First-principles data

Calculations on 3R-MoS₂ (R3m) with BEEF-vdW yield a lowest optical phonon at the zone centre (negative if imaginary) of 273.8 cm⁻¹.